Calculated properties

Crystal, Space group, Theory, Remark, Result
BaK7SbTe3, Immm, r2SCAN+rVV10, -, total magnetic moment 0.00 μB per formula unit
CoCrP, Pnma, PBEsol, -, magnetic moment per formula unit 1.33 μB
Ti4CuNiAl6, P-3m1, HISS, another spin order may be lower, magnetic moment per formula unit 5.14 μB
F8SrY2, C2/m, r2SCAN, -, net magnetic moment 0.00 μB per formula unit
CrRb2S4Ti, Fddd, r2SCAN+rVV10, -, magnetic moment 4.0 μB/formula unit
B6Nb3Pd, Pmmn, r2SCAN, -, magnetic moment 0.00 μB/formula unit
Ru4U2Y3, C2/m, r2SCAN, -, total magnetic moment 0.00 μB per formula unit
AuCu2Ti, P4/mmm, LDA, -, magnetic moment 0.21 μB/formula unit
Fe2NiRu, P4/mmm, RPBE, another spin order may be lower, net moment per formula unit 6.93 μB
AcB12H12, P31c, r2SCAN, -, total moment μ_tot 1.0 μB per formula unit
HgS2Zn, R3m, r2SCANh, -, net moment per formula unit 0.00 μB
Ag5Cu3Pt8, R-3m, r2SCAN+rVV10, -, total magnetic moment per formula unit 0.00 Bohr magnetons
CsFeO2, P41212, r2SCAN+U, -, magnetic moment 0.00 μB per formula unit
CdCs2F6Ni, Fm-3m, HSE06, not the ground state, net moment 2.0 μB/formula unit
GeNa2Se4Sn, P2/m, r2SCAN+rVV10, -, total magnetic moment per formula unit 0.00 Bohr magnetons
Al4As3Sb, P-43m, PBEsol, -, magnetic moment per formula unit 0.00 μB